Computed values

Calculations on trigonal BaHfN2O8 in P-3m1, trigonal with MACE-MPA-0+D3(BJ) (machine-learned potential) yield a lowest optical phonon at the zone centre (negative if imaginary) of -110.2 cm⁻¹. With DFT-r2SCAN, we obtain for Eu7Cl2F12 in P-6 an elastic constant (C11) of 119 GPa, an elastic constant (C12) of 56.9 GPa, an elastic constant (C13) of 48.7 GPa, an elastic constant (C33) of 109 GPa and an elastic constant (C44) of 32.0 GPa.